Li2Hf(OH)6 [R-3]; HSE06; calculated band gap 7.28 eV
ScRhZn4 [F-43m], +2.4% uniaxial strain along [001], other dimensions held; TASK; calculated band gap 0.43 eV
rutile VO2; MS2; calculated band gap 0.00 eV; vs observed: VO2 (phase not stated): optical gap 0.6 eV (semiconducting low-temperature phase, approximate, gradual absorption edge, optical absorption)
TlCrGeS3 [P21/m]; r²SCAN; calculated band gap 0.34 eV
CdAlSbPo [R3m]; r²SCAN+rVV10; calculated band gap 0.64 eV
Cu3I2Cl [Imm2]; HSE06; calculated band gap 2.47 eV
ScInS2 [P63/mmc]; r²SCAN; calculated band gap 0.67 eV
NiAgPd2In2 [P3m1], -1% biaxial strain in the (11-20) plane; TM; calculated band gap 0.00 eV